Within r²SCAN, NaYTe4 (space group P4/nbm) is found to have a net magnetic moment of 0.00 μB per formula unit.

Sr5EuMg2Ag4 (space group I4/mmm, No. 139) was studied in r²SCAN (remark: another spin order may be lower), where its total spin moment equals 7.63 μB per formula unit.